Simulation summary

| formula | symmetry | theory | result |
|---|---|---|---|
| Cr2Re4O16(O2)·12H2O | P-1 | r²SCAN+rVV10 | cell volume (60 atoms) 647.4 Å³; volume per atom 10.79 Å³ |
| Cr2Zr2TiO12 | P-1 | DFT-r2SCAN | cell volume 223.0 Å³; number of formula units Z 1; volume per atom 13.12 Å³ |
| SnP4S7 | No. 164 | r²SCAN+rVV10 | cell volume 220.7 Å³; number of atoms in the cell 12 |
| AlInGa2S4Se2 | No. 1 | DFT-r2SCAN | cell volume 241.0 Å³; number of formula units Z 1 |
| NaAg2Tl3S6 | No. 12 | DFT-HSE06 | cell volume (Z = 2) 517.6 Å³ |
| NiAgCuAl | No. 216 | EAM (force field) | cell volume (Z = 4) 229.2 Å³; volume per atom 14.33 Å³ |
| TiCoZn | No. 63 | MACE-MPA-0 (machine-learned potential) | cell volume (Z = 4) 162.9 Å³; volume per atom 13.57 Å³ |
| BaO6 | No. 68 | r²SCAN+rVV10 | cell volume 400.7 Å³; number of atoms in the cell 28 |
| Y3Zr2Zn3 | No. 71 | DFT-r2SCAN | cell volume (16 atoms) 363.7 Å³ |
| NaBiS2 | C2/m | MACE-MPA-0 (machine-learned potential) | cell volume (Z = 2) 195.9 Å³ |
| LiMgTlO3 | No. 44 | DFT-PBEsol | cell volume 133.1 Å³; number of atoms in the cell 12 |
| MnPd2Au | No. 123 | DFT-r2SCAN | cell volume 61.92 Å³; number of formula units Z 1; volume per atom 15.48 Å³ |
| Mo3NiGe3Si | No. 146 | DFT-r2SCAN | cell volume (hexagonal axes, 24 atoms) 348.2 Å³ |
| NbMoTi2Si4 | No. 25 | DFT-r2SCAN | cell volume (8 atoms) 119.1 Å³ |
| ThCr2Si2-type BaCo2As2 | I4/mmm | PET-OMat-S (machine-learned potential) | cell volume (10 atoms) 200.0 Å³; volume per atom 20.00 Å³ |
| CaNiAgSi2 | No. 22 | AM05 | cell volume 333.3 Å³; number of formula units Z 4; volume per atom 16.67 Å³ |